DFT results

According to r2SCAN+U, monoclinic Ba2CuAlF9 (P2_1) has a unit cell volume (Z = 2) of 363.5 Å³.